Calculated properties

| compound | symmetry | theory | result |
|---|---|---|---|
| Al2Ti5N3 | R-3m | DFT (r2SCAN) | unit cell volume (hexagonal axes) 369.9 Å³; number of formula units Z 3 |
| K2NaCuCl6 | Fm-3m | r2SCAN+rVV10 | unit-cell volume 978.4 Å³; number of formula units Z 4 |